r2SCAN with HSE06 band edges run on NASICON-type rubidium zirconium phosphate, native Rb interstitial (Rb_i), at the chemical potential limit most favorable to the defect (remark: further charges may be stable) finished: formation energy at the VBM for charge state +1 = -2.42 eV
r2SCAN with HSE06 band edges run on AlNO2Zn2 (space group Cmc2_1), substitutional C on the O site (C_O), assuming phase equilibrium with the bulk decomposition products (remark: further charges may be stable) finished: formation energy at the VBM for charge state +2 = 2.42 eV, formation energy at the VBM for charge state +1 = 3.68 eV, formation energy at the VBM for charge state 0 = 5.06 eV, formation energy at the VBM for charge state -1 = 7.33 eV
r2SCAN with HSE06 band edges run on BaN2O2Si2 (space group Pbcn), H interstitial (H_i), at the chemical potential limit most favorable to the defect finished: formation energy at the VBM for charge state +1 = -1.15 eV, formation energy at the VBM for charge state -1 = 5.87 eV
r2SCAN with HSE06 band edges run on B2CS (space group I-42d), C-on-B antisite (C_B), at the chemical potential limit most favorable to the defect (remark: further charges may be stable) finished: formation energy at the VBM for charge state +1 = 1.82 eV, formation energy at the VBM for charge state 0 = 3.55 eV, formation energy at the VBM for charge state -1 = 5.19 eV
r2SCAN+rVV10 with HSE06 band edges run on Mg4Se6Sn (space group Cc), substitutional N on the Se site (N_Se), 4a site (0.34, 0.22, 0.54), most favorable growth conditions for the defect finished: formation energy at the VBM for charge state +1 = 2.14 eV, formation energy at the VBM for charge state 0 = 2.88 eV, formation energy at the VBM for charge state -1 = 3.76 eV
r2SCAN with HSE06 band edges run on pyrope garnet Al2Mg3O12Si3, Mg-on-Al antisite (Mg_Al), at the chemical potential limit most favorable to the defect (remark: further charges may be stable) finished: formation energy at the VBM for charge state 0 = 2.06 eV, formation energy at the VBM for charge state -1 = 3.65 eV
r2SCAN+rVV10 with HSE06 band edges run on Ba3S2Se5Th (space group Imm2), substitutional Cl on the S site (Cl_S), at the chemical potential limit most favorable to the defect finished: formation energy at the VBM for charge state +1 = 0.17 eV, formation energy at the VBM for charge state 0 = 0.96 eV, formation energy at the VBM for charge state -1 = 1.83 eV
r2SCAN with HSE06 band edges run on chalcopyrite silver gallium diselenide, Ga-on-Se antisite (Ga_Se), at the chemical potential limit most favorable to the defect (remark: further charges may be stable) finished: formation energy at the VBM for charge state +3 = 1.56 eV, formation energy at the VBM for charge state +2 = 1.75 eV, formation energy at the VBM for charge state +1 = 1.63 eV, formation energy at the VBM for charge state 0 = 2.44 eV, formation energy at the VBM for charge state -1 = 3.56 eV, formation energy at the VBM for charge state -2 = 5.95 eV
r2SCAN with HSE06 band edges run on AsBePSi (space group I2_12_12_1), substitutional O on the As site (O_As), at the chemical potential limit most favorable to the defect finished: formation energy at the VBM for charge state +1 = 2.41 eV, formation energy at the VBM for charge state 0 = 3.40 eV, formation energy at the VBM for charge state -1 = 4.54 eV
r2SCAN with HSE06 band edges run on Cu2GaO4Sc (space group P-3m1), Sc-site vacancy (V_Sc), at the chemical potential limit most favorable to the defect (remark: further charges may be stable) finished: formation energy at the VBM for charge state -2 = 5.40 eV, formation energy at the VBM for charge state -3 = 6.51 eV
r2SCAN+rVV10 with HSE06 band edges run on antimony tritelluride (space group C2/m), substitutional I on the Te site (I_Te), 4i site at (0.43, 0, 0.14), under the growth conditions most favorable for the defect finished: formation energy at the VBM for charge state +1 = 0.61 eV, formation energy at the VBM for charge state 0 = 1.13 eV, formation energy at the VBM for charge state -1 = 1.74 eV
r2SCAN+rVV10 with HSE06 band edges run on AgCd2InS4 (space group I-42m), substitutional Li on the Cd site (Li_Cd), at the chemical potential limit most favorable to the defect finished: formation energy at the VBM for charge state +1 = 1.52 eV, formation energy at the VBM for charge state 0 = 1.21 eV, formation energy at the VBM for charge state -1 = 1.31 eV
r2SCAN with HSE06 band edges run on AgAlS4Zn2 (space group I-42m), substitutional Sr on the Ag site (Sr_Ag), at the chemical potential limit most favorable to the defect finished: formation energy at the VBM for charge state +1 = 0.42 eV, formation energy at the VBM for charge state 0 = 3.46 eV, formation energy at the VBM for charge state -1 = 6.96 eV
r2SCAN+rVV10 with HSE06 band edges run on As4GeHg2Si (space group I-4), substitutional Co on the Ge site (Co_Ge), at the chemical potential limit most favorable to the defect (remark: further charges may be stable) finished: formation energy at the VBM for charge state -1 = 1.96 eV, formation energy at the VBM for charge state -2 = 2.35 eV
r2SCAN with HSE06 band edges run on Zn2VN3 (space group Cmc21), Ho on Zn's site, in equilibrium with the phases into which the crystal would decompose (remark: further charges may be stable) finished: formation energy at the VBM for charge state +1 = -1.06 eV, formation energy at the VBM for charge state 0 = 1.25 eV
r2SCAN with HSE06 band edges run on fergusonite lutetium orthoniobate, substitutional Ce on the Lu site (Ce_Lu), at the chemical potential limit most favorable to the defect (remark: further charges may be stable) finished: formation energy at the VBM for charge state 0 = 0.39 eV
r2SCAN+rVV10 with HSE06 band edges run on cinnabar mercury(II) telluride, substitutional In on the Hg site (In_Hg), at the chemical potential limit most favorable to the defect (remark: further charges may be stable) finished: formation energy at the VBM for charge state +1 = -0.07 eV, formation energy at the VBM for charge state -1 = 1.78 eV
r2SCAN with HSE06 band edges run on H6LiN3Na2 (space group P4_2/m), Li-site vacancy (V_Li), assuming phase equilibrium with the bulk decomposition products (remark: further charges may be stable) finished: formation energy at the VBM for charge state 0 = 2.08 eV, formation energy at the VBM for charge state -1 = 3.72 eV
r2SCAN with HSE06 band edges run on ZrGe2O6 (space group C2/c), Cl on O's site, site 8f at 0.13 0.49 0.95, in the growth that favours it most finished: formation energy at the VBM for charge state +1 = -2.42 eV, formation energy at the VBM for charge state 0 = 1.79 eV, formation energy at the VBM for charge state -1 = 5.62 eV
r2SCAN with HSE06 band edges run on stannite copper cadmium tin selenide (space group I-42m), Cu-site vacancy (V_Cu), at the chemical potential limit most favorable to the defect finished: formation energy at the VBM for charge state 0 = 0.65 eV, formation energy at the VBM for charge state -1 = 0.69 eV
r2SCAN+rVV10 with HSE06 band edges run on InSe3 (space group P1), N on Se's site, site 1a at 0.98 0.73 0.35, in the growth that favours it most finished: formation energy at the VBM for charge state +1 = 2.57 eV, formation energy at the VBM for charge state 0 = 2.97 eV, formation energy at the VBM for charge state -1 = 3.65 eV
r2SCAN with HSE06 band edges run on HgMg4S5 (space group R3m), substitutional F on the S site (F_S), 3a site (0, 0, 0.95), most favorable growth conditions for the defect (remark: further charges may be stable) finished: formation energy at the VBM for charge state +1 = 0.32 eV, formation energy at the VBM for charge state -1 = 2.80 eV
r2SCAN+rVV10 with HSE06 band edges run on S3Sb4Se3 (space group Pmc2_1), substitutional Te on the Sb site (Te_Sb), 2b position, fractional coordinates 0.5, 0.21, 0.62, optimal growth conditions for forming the defect finished: formation energy at the VBM for charge state +1 = -0.51 eV, formation energy at the VBM for charge state 0 = 0.77 eV, formation energy at the VBM for charge state -1 = 1.61 eV
r2SCAN with HSE06 band edges run on α-gallia (space group R-3c), substitutional N on the O site (N_O), at the chemical potential limit most favorable to the defect finished: formation energy at the VBM for charge state +2 = -0.07 eV, formation energy at the VBM for charge state 0 = 2.65 eV, formation energy at the VBM for charge state -1 = 4.97 eV
r2SCAN with HSE06 band edges run on rutile tin(IV) oxide (space group P4_2/mnm), O-site vacancy (V_O), at the chemical potential limit most favorable to the defect finished: formation energy at the VBM for charge state +2 = -2.87 eV
r2SCAN with HSE06 band edges run on MgCuP (space group Pnma), Zn on Cu's site, in the growth that favours it most (remark: further charges may be stable) finished: formation energy at the VBM for charge state +1 = 0.44 eV, formation energy at the VBM for charge state 0 = 0.93 eV
r2SCAN with HSE06 band edges run on PtSbSi (space group Pbca), substitutional Te on the Sb site (Te_Sb), at the chemical potential limit most favorable to the defect finished: formation energy at the VBM for charge state +1 = 0.11 eV, formation energy at the VBM for charge state 0 = 0.48 eV
r2SCAN with HSE06 band edges run on Mg2PN3 (space group Cmc21), Mg vacancy, in the growth that favours it most (remark: further charges may be stable) finished: formation energy at the VBM for charge state -1 = 4.96 eV, formation energy at the VBM for charge state -2 = 6.58 eV
r2SCAN with HSE06 band edges run on BaO12Sr3Ti4 (space group P4/mmm), Ti-site vacancy (V_Ti), 2h site at (0.5, 0.5, 0.13), under the most favorable growth conditions for the defect (remark: By its imaginary polar vibration the perfect crystal would distort at 0 K, and these numbers are for the undistorted form) finished: formation energy at the VBM for charge state +2 = 3.12 eV, formation energy at the VBM for charge state +1 = 3.67 eV, formation energy at the VBM for charge state 0 = 4.75 eV, formation energy at the VBM for charge state -1 = 6.09 eV, formation energy at the VBM for charge state -2 = 7.75 eV, formation energy at the VBM for charge state -4 = 9.52 eV
r2SCAN+rVV10 with HSE06 band edges run on BiAl2Se4 (space group P4/nnc), O on Se's site, in the growth that favours it most finished: formation energy at the VBM for charge state 0 = 1.45 eV
r2SCAN+rVV10 with HSE06 band edges run on Bi3Ca5F (space group I4/mcm), F-site vacancy (V_F), at the chemical potential limit most favorable to the defect (remark: further charges may be stable) finished: formation energy at the VBM for charge state +1 = 1.21 eV, formation energy at the VBM for charge state 0 = 0.53 eV, formation energy at the VBM for charge state -1 = 1.02 eV
r2SCAN with HSE06 band edges run on AlBCu2Se4 (space group I-4), Al-site vacancy (V_Al), at the chemical potential limit most favorable to the defect (remark: further charges may be stable) finished: formation energy at the VBM for charge state -3 = 4.28 eV